DFT results

| Formula | Space group | Theory | Result |
|---|---|---|---|
| Y2Mg3Cu4 | C2/m | r²SCAN | unscreened Drude plasma frequency ħω_p 4.12 eV; minimum unscreened plasma energy over polarizations 3.57 eV; lowest plasmon excitation energy 12.29 eV; Q_LSP (−ε′/ε″) at 633 nm 0.76; solar absorptance of an opaque sample 33 %; T_vis of a 10 nm film 32 % |
| Ca3InN | Pm-3m | r²SCAN | unscreened Drude plasma frequency ħω_p 3.80 eV; lowest plasmon excitation energy 6.97 eV; solar absorptance of an opaque sample 60 %; T_vis of a 10 nm film 64 %; average imaginary part of the interband relative permittivity (800–2500 nm) 7.7 |
| YPd2Au8 | C2/m | r²SCAN | unscreened Drude plasma frequency ħω_p 4.54 eV; minimum unscreened plasma energy over polarizations 4.24 eV; Q_LSP (−ε′/ε″) at 633 nm 0.36; solar absorptance of an opaque sample 38 %; T_vis of a 10 nm film 29 %; width of the hyperbolic frequency range 0.00 eV |
| SrMgPt2Ge2 | P-3m1 | r²SCAN | unscreened Drude plasma frequency ħω_p 5.45 eV; minimum unscreened plasma energy over polarizations 1.97 eV; lowest plasmon excitation energy 14.70 eV; Q_LSP (−ε′/ε″) at 633 nm 0.47; solar absorptance of an opaque sample 42 % |